{"formula": "(NH4)2SO3·H2O", "sg": "P21/c", "xc": "r2SCAN+rVV10", "mean Bader basin volume (N) [Å³]": 17.3, "mean Bader basin volume (H) [Å³]": 2.4, "mean Bader basin volume (S) [Å³]": 14.7, "mean Bader basin volume (O) [Å³]": 18.0}
{"formula": "scheelite-type SmAsO4", "xc": "r²SCAN", "mean Bader basin volume (Sm) [Å³]": 14.6, "mean Bader basin volume (As) [Å³]": 6.9, "mean Bader basin volume (O) [Å³]": 13.0}
{"formula": "SrCuAl", "sg": "P4/nmm", "xc": "r²SCAN", "mean Bader basin volume (Sr) [Å³]": 24.8, "mean Bader basin volume (Cu) [Å³]": 36.0, "mean Bader basin volume (Al) [Å³]": 13.1}
{"formula": "Ba7CuFe6F34", "sg": "C2/m", "xc": "r2SCAN+U", "mean Bader basin volume (Ba) [Å³]": 23.5, "mean Bader basin volume (Cu) [Å³]": 9.5, "mean Bader basin volume (Fe) [Å³]": 7.2, "mean Bader basin volume (F) [Å³]": 14.7}
{"formula": "Co2Sn5", "sg": "C2/c", "xc": "r²SCAN", "mean Bader basin volume (Co) [Å³]": 14.9, "mean Bader basin volume (Sn) [Å³]": 22.0}
{"formula": "LaMgZnIn2", "sg": "I-4m2", "xc": "r²SCAN", "mean Bader basin volume (La) [Å³]": 26.2, "mean Bader basin volume (Mg) [Å³]": 7.6, "mean Bader basin volume (Zn) [Å³]": 22.5, "mean Bader basin volume (In) [Å³]": 33.7}
{"formula": "Ca2MnCrN4", "sg": "Pmmn", "xc": "r²SCAN", "mean Bader basin volume (Ca) [Å³]": 12.5, "mean Bader basin volume (Mn) [Å³]": 12.3, "mean Bader basin volume (Cr) [Å³]": 8.0, "mean Bader basin volume (N) [Å³]": 15.2}
{"formula": "HgFe2Cl6", "sg": "P21/c", "xc": "r2SCAN+U+rVV10", "mean Bader basin volume (Hg) [Å³]": 28.6, "mean Bader basin volume (Fe) [Å³]": 11.2, "mean Bader basin volume (Cl) [Å³]": 30.2}
{"formula": "Ca2AlTiO5", "sg": "Cc", "xc": "r2SCAN+U", "mean Bader basin volume (Ca) [Å³]": 11.9, "mean Bader basin volume (Al) [Å³]": 3.6, "mean Bader basin volume (Ti) [Å³]": 8.0, "mean Bader basin volume (O) [Å³]": 15.2}
{"formula": "MgMnP2O7", "sg": "P-1", "xc": "r2SCAN+U", "mean Bader basin volume (Mg) [Å³]": 4.8, "mean Bader basin volume (Mn) [Å³]": 10.8, "mean Bader basin volume (P) [Å³]": 2.7, "mean Bader basin volume (O) [Å³]": 14.3}
{"formula": "Ca3Zn9Ge2", "sg": "Immm", "xc": "r²SCAN", "mean Bader basin volume (Ca) [Å³]": 13.9, "mean Bader basin volume (Zn) [Å³]": 18.9, "mean Bader basin volume (Ge) [Å³]": 23.1}
{"formula": "Mg2ZnAl2", "sg": "P4/mbm", "xc": "r²SCAN", "mean Bader basin volume (Mg) [Å³]": 7.5, "mean Bader basin volume (Zn) [Å³]": 28.4, "mean Bader basin volume (Al) [Å³]": 26.1}